Formula; Space group; Theory; Result
SiTeH2; P4/mmm; DFT-PBEsol; "cell volume V 61.74 Å³; number of formula units Z 1"
In2AuSb3; P-3m1; DFT-PBEsol; cell volume V (Z = 1) 155.9 Å³